DFT results

- orthorhombic AgAl4IrSc2 (Amm2): SevenNet-0 (machine-learned potential) volume of the conventional unit cell (16 atoms) 282.3 Å³
- Sr<sub>2</sub>TiZrS<sub>6</sub> (P4/mmm): MACE-MPA-0 (machine-learned potential) cell volume V 237.4 Å³, number of formula units Z 1
- LiSbTe<sub>2</sub> (Pmma): MACE-MPA-0 (machine-learned potential) unit cell volume (8 atoms) 230.1 Å³, volume per atom 28.77 Å³
- MgLa2TiO6 (R-3): SevenNet-l3i5 (machine-learned potential) conventional cell volume (hexagonal axes) 372.9 Å³, number of atoms in the cell 30
- Sc<sub>4</sub>GaB<sub>3</sub>O<sub>12</sub> (P-1): PBEsol unit cell volume 226.7 Å³, number of formula units Z 1
- Zn<sub>3</sub>O(SO<sub>4</sub>)<sub>2</sub> (P2<sub>1</sub>/m): r²SCAN cell volume V (28 atoms) 345.2 Å³, volume per atom 12.33 Å³
- InGaS<sub>2</sub> (C2/m): MACE-MPA-0+D3(BJ) (machine-learned potential) volume of the unit cell 396.1 Å³, number of atoms in the cell 16, volume per atom 24.76 Å³
- Na<sub>4</sub>AgAuP<sub>2</sub> (C2/m): HSEsol unit-cell volume 337.3 Å³, number of formula units Z 2
- Pb2BiIr3O11 (Pn-3): r²SCAN unit cell volume 865.6 Å³, number of atoms in the cell 68, volume per atom 12.73 Å³
- La<sub>2</sub>AgHg (Fm-3m): PBEsol unit cell volume (16 atoms) 438.3 Å³
- C<sub>14</sub>H<sub>16</sub>Cl<sub>2</sub>N<sub>2</sub>O<sub>6</sub> (P-1): MACE-MPA-0+D3(BJ) (machine-learned potential) (remark: doubtful: it relaxed to a cell whose proportions differ from the given one's by over 8%) unit cell volume (40 atoms) 417.8 Å³
- IrPd<sub>2</sub>Al<sub>2</sub>Sb (P4/nmm): PBEsol cell volume V 195.4 Å³, number of atoms in the cell 12
- TiTaNbN3 (Imm2): PET-MAD-S 1.6 (machine-learned potential) conventional cell volume (Z = 2) 123.6 Å³
- Cu<sub>2</sub>RhO<sub>5</sub> (C2/c): r²SCAN unit-cell volume (Z = 4) 322.2 Å³
- Rb2LiDyCl6 (I4/m): r2SCAN+rVV10 cell volume (Z = 2) 535.6 Å³
- Hf2PbC (P63/mmc): PBE unit cell volume 145.8 Å³, number of formula units Z 2
- Na<sub>2</sub>TlNbO<sub>4</sub> (I-42m): HSE06 unit cell volume (Z = 2) 271.3 Å³
- Ba<sub>4</sub>GeBr<sub>4</sub> (P-43m): PBEsol unit cell volume 414.1 Å³, number of atoms in the cell 9, volume per atom 46.01 Å³
- ZrPdSb (Pnma): r²SCAN cell volume 236.5 Å³, number of formula units Z 4
- SrFe2SiP (I4mm): HSE06 unit cell volume (10 atoms) 163.1 Å³
- RbTaSe3 (Cmc21): HSEsol unit cell volume 570.4 Å³, number of formula units Z 4
- Sn2PtS5Se (Cm): PET-MAD-S 1.6+D3(BJ) (machine-learned potential) volume of the unit cell (18 atoms) 395.0 Å³
- KLaO<sub>2</sub> (P4/nmm): r2SCAN+rVV10 cell volume V (Z = 2) 184.1 Å³, volume per atom 23.01 Å³
- Cd<sub>5</sub>Se<sub>4</sub>S (P3m1): r2SCAN+rVV10 unit cell volume 554.2 Å³, number of formula units Z 2